Simulation summary

In2PAs (P3m1) was studied in DFT-PBE, where its volume of the conventional unit cell equals 111.5 Å³, its number of formula units Z equals 1 and its volume per atom equals 27.86 Å³.

PbTe (P6_3/mmc) was studied in r2SCAN+rVV10, where its volume of the conventional unit cell equals 414.0 Å³ and its number of formula units Z equals 6.